Calculated properties

Calculations on ThSi2-type gadolinium disilicide with r2SCAN meta-GGA yield a mean Bader basin volume (Gd) of 17.7 Å³ and a mean Bader basin volume (Si) of 20.3 Å³. With r2SCAN+rVV10, we obtain for C15H13NO3 [P-1] a mean Bader basin volume (C) of 10.3 Å³, a mean Bader basin volume (H) of 6.2 Å³, a mean Bader basin volume (O) of 15.3 Å³ and a mean Bader basin volume (N) of 6.5 Å³. Calculations on SrMg2Pd [Cmcm] with r2SCAN meta-GGA yield a mean Bader basin volume (Sr) of 22.4 Å³, a mean Bader basin volume (Mg) of 15.6 Å³ and a mean Bader basin volume (Pd) of 48.1 Å³. Calculations on SrCa2YSe4 [P2/m] with r2SCAN+rVV10 yield a mean Bader basin volume (Sr) of 18.3 Å³, a mean Bader basin volume (Ca) of 13.9 Å³, a mean Bader basin volume (Y) of 16.6 Å³ and a mean Bader basin volume (Se) of 36.4 Å³. Calculations on rhombohedral Cs$_2$K$_2$HgBi$_2$ [R$\bar{3}$m] with r2SCAN+rVV10 yield a mean Bader basin volume (Cs) of 45.6 Å³, a mean Bader basin volume (K) of 28.5 Å³, a mean Bader basin volume (Hg) of 40.1 Å³ and a mean Bader basin volume (Bi) of 72.5 Å³. Calculations on tetragonal HfTiMnRh [P4mm] with r2SCAN meta-GGA yield a mean Bader basin volume (Hf) of 13.3 Å³, a mean Bader basin volume (Ti) of 9.9 Å³, a mean Bader basin volume (Mn) of 16.5 Å³ and a mean Bader basin volume (Rh) of 20.4 Å³. Calculations on rhombohedral BiGaF$_6$ [R$\bar{3}$] with r2SCAN meta-GGA yield a mean Bader basin volume (Bi) of 17.5 Å³, a mean Bader basin volume (Ga) of 6.4 Å³ and a mean Bader basin volume (F) of 15.4 Å³. Calculations on hexagonal Hf$_9$Re$_4$B [P6$_3$/mmc] with r2SCAN meta-GGA yield a mean Bader basin volume (Hf) of 17.0 Å³, a mean Bader basin volume (Re) of 22.6 Å³ and a mean Bader basin volume (B) of 18.8 Å³. Calculations on hexagonal ZnGa$_6$Al$_2$ [P$\bar{6}$m2] with r2SCAN meta-GGA yield a mean Bader basin volume (Zn) of 15.8 Å³, a mean Bader basin volume (Ga) of 18.0 Å³ and a mean Bader basin volume (Al) of 15.0 Å³. Calculations on YPt9In2 [P4/mmm] with r2SCAN meta-GGA yield a mean Bader basin volume (Y) of 12.0 Å³, a mean Bader basin volume (Pt) of 17.8 Å³ and a mean Bader basin volume (In) of 12.8 Å³. Calculations on tetragonal La$_6$Rh$_4$Pd [I$\bar{4}$2m] with r2SCAN meta-GGA yield a mean Bader basin volume (La) of 24.0 Å³, a mean Bader basin volume (Rh) of 28.5 Å³ and a mean Bader basin volume (Pd) of 23.2 Å³. Calculations on orthorhombic Ti$_4$C$_2$P [Cmcm] with r2SCAN meta-GGA yield a mean Bader basin volume (Ti) of 9.6 Å³, a mean Bader basin volume (C) of 13.5 Å³ and a mean Bader basin volume (P) of 21.2 Å³.